Calculated properties

lithium magnesium aluminum fluoride (LiMgAlF6) in P321 was studied in DFT (r2SCAN), where its total magnetic moment per atom equals 0.00 μB per atom.
strontium platinum nitride (SrPtN) in P4_2/mmc was studied in DFT (r2SCAN), where its total magnetic moment per atom equals 0.00 μB per atom.
hafnium tungsten oxide (HfWO5) in C2/c was studied in DFT-PBE, where its total magnetic moment per atom equals 0.00 μB per atom.
Within DFT-PBE, Ge3Si2O10 in P-6 is found to have a total magnetic moment per atom of 0.00 μB per atom.
TlRuO3 in P-31m was studied in DFT (r2SCAN), where its total magnetic moment per atom equals 0.00 μB per atom.
rubidium potassium oxide (RbKO) in F-43m was studied in DFT-PBEsol, where its total magnetic moment per atom equals 0.00 μB per atom.
Within r²SCAN+rVV10, rhombohedral PbZrO3 in R3c is found to have a total magnetic moment per atom of 0.00 μB per atom.
vanadium iron hydride (V2FeH2) in I4/mmm was studied in DFT (r2SCAN), where its total magnetic moment per atom equals 0.00 μB per atom.
Within r²SCAN+rVV10, Sr2Pd2Cd intermetallic in Immm is found to have a total magnetic moment per atom of 0.00 μB per atom.
Within DFT-PBE, rhodium aluminum boride (RhAl2B) in P6_3/mmc is found to have a total magnetic moment per atom of 0.00 μB per atom.
Within DFT-PBE, iron fluoride (FeF4) in P-1 is found to have a total magnetic moment per atom of 0.27 μB per atom.
LiPO3 in Pbcm was studied in r²SCAN+D4, where its total magnetic moment per atom equals 0.00 μB per atom.
LiBaIrH6 in F-43m was studied in DFT (r2SCAN), where its total magnetic moment per atom equals 0.00 μB per atom.
rock salt VH in Fm-3m was studied in r²SCAN+rVV10, where its total magnetic moment per atom equals 0.06 μB per atom.
K4CaAs2 in P-4m2 was studied in DFT (r2SCAN), where its total magnetic moment per atom equals 0.00 μB per atom.
barium beryllium iodide (BaBeI4) in P4/nbm was studied in r²SCAN+rVV10, where its total magnetic moment per atom equals 0.00 μB per atom.
NH3OF4 in P1 was studied in r²SCAN+rVV10, where its total magnetic moment per atom equals 0.00 μB per atom.
wurtzite InN in P63mc was studied in r²SCAN+rVV10, where its total magnetic moment per atom equals 0.00 μB per atom.
Within DFT (r2SCAN), potassium molybdenum fluoride (KMoF4) in C2 is found to have a total magnetic moment per atom of 0.00 μB per atom.
PbGd2I2 in P-3m1 was studied in r²SCAN+rVV10, where its total magnetic moment per atom equals 0.00 μB per atom.
double perovskite Cs2BiCuCl6 was studied in r²SCAN+rVV10, where its total magnetic moment per atom equals 0.00 μB per atom.
lanthanum magnesium antimonide (La3MgSb2) in P-4m2 was studied in DFT (r2SCAN), where its total magnetic moment per atom equals 0.27 μB per atom.
Within r²SCAN+U, Sr4Mn2O7 in Amm2 (remark: the magnetic order is undecided) is found to have a total magnetic moment per atom of 0.62 μB per atom.
MgCuAl in Imma was studied in DFT (r2SCAN), where its total magnetic moment per atom equals 0.00 μB per atom.